Computed values

[optB88-vdW] palladium ditelluride (PdTe2) [No. 205]: unit cell volume (Z = 4) = 313.1 Å³, volume per atom = 26.09 Å³
[HSE06] LaFe2In2B [P4/mmm]: unit cell volume = 101.9 Å³, number of formula units Z = 1